Compound & Symmetry & Case & Method & Remark & Highest optical phonon frequency at Γ [cm-1] \\
\hline
SrCuAgGeS3Se & No. 1 & pressurized to 4 GPa & r²SCAN & without LO-TO splitting & 412 \\
half-Heusler ZrNiGe & - & - & r²SCAN & without LO-TO splitting & 250 \\
Ga3B2Bi5 & No. 119 & - & r²SCAN & without LO-TO splitting & 466 \\
VNi7 & P-6m2 & - & r²SCAN & without LO-TO splitting & 304 \\
ordered NaMgAs0.5Sb0.5 & No. 99 & - & N12 & without LO-TO splitting & 296 \\
AuCNS & No. 160 & - & PET-MAD-S 1.6 (machine-learned potential) & without LO-TO splitting & 2138 \\
Cs2K2TiTe4 & No. 21 & - & PBEsol & without LO-TO splitting & 284 \\
ordered CaSe0.25Te0.75 & No. 160 & - & PBEsol & without LO-TO splitting & 233 \\